{"compound": "Nb3V8Au", "space_group": "P3m1", "method": "r²SCAN", "N(EF) [per eV per atom]": 1.01}
{"compound": "CrNi5Zn4", "space_group": "P4/mmm", "method": "r²SCAN", "N(EF) [per eV per atom]": 0.47}
{"compound": "LaIn3", "space_group": "Pm-3m", "method": "r²SCAN", "N(EF) [per eV per atom]": 0.58}
{"compound": "Ag2Au3Zn2", "space_group": "C2/m", "method": "r²SCAN", "N(EF) [per eV per atom]": 0.24}
{"compound": "Ca3Pd5Al2", "space_group": "P4/mbm", "method": "r²SCAN", "N(EF) [per eV per atom]": 0.48}
{"compound": "V2Mn3Al3", "space_group": "Immm", "method": "r²SCAN", "N(EF) [per eV per atom]": 0.42}
{"compound": "BaPdPtSn2", "space_group": "I-4m2", "method": "r²SCAN", "N(EF) [per eV per atom]": 0.58}
{"compound": "Cs2Pu3Se6", "space_group": "C2/m", "method": "r2SCAN+rVV10", "N(EF) [per eV per atom]": 0.69}
{"compound": "Ti3Rh2Pd3", "space_group": "P-62m", "method": "r²SCAN", "N(EF) [per eV per atom]": 0.87}
{"compound": "CaCuZn", "space_group": "Pnma", "method": "r²SCAN", "N(EF) [per eV per atom]": 0.54}
{"compound": "NbVFe", "space_group": "Imma", "method": "r²SCAN", "N(EF) [per eV per atom]": 0.80}
{"compound": "TaIrGa", "space_group": "P-62m", "method": "r²SCAN", "N(EF) [per eV per atom]": 0.35}
{"compound": "K2GdIrO6", "space_group": "Fm-3m", "method": "r²SCAN", "N(EF) [per eV per atom]": 0.45}
{"compound": "U2RuPt3Si4", "space_group": "P-4m2", "method": "r²SCAN", "N(EF) [per eV per atom]": 0.32}
{"compound": "ordered Mg0.5Zn0.5Ag", "space_group": "Fm-3m", "method": "r²SCAN", "N(EF) [per eV per atom]": 0.25}
{"compound": "Sc6RuIn5", "space_group": "Cmmm", "method": "r²SCAN", "N(EF) [per eV per atom]": 0.43}
{"compound": "Li3Cr2PaSe6", "space_group": "C2/m", "method": "r²SCAN", "N(EF) [per eV per atom]": 0.27}
{"compound": "Ti4PdIn", "space_group": "P4/mmm", "method": "r²SCAN", "N(EF) [per eV per atom]": 0.61}
{"compound": "V2RuPt8", "space_group": "C2/m", "method": "r²SCAN", "N(EF) [per eV per atom]": 0.87}
{"compound": "Sr2CuH6", "space_group": "I4/mmm", "method": "r²SCAN", "N(EF) [per eV per atom]": 0.12}
{"compound": "La4Pd2Ga5", "space_group": "P2/m", "method": "r²SCAN", "N(EF) [per eV per atom]": 0.67}
{"compound": "Ca5In2Si2", "space_group": "Cmce", "method": "r²SCAN", "N(EF) [per eV per atom]": 0.63}
{"compound": "Ti2CrGe6", "space_group": "C222", "method": "r²SCAN", "N(EF) [per eV per atom]": 0.31}
{"compound": "fluorite-type TmH2", "method": "r²SCAN", "N(EF) [per eV per atom]": 0.19}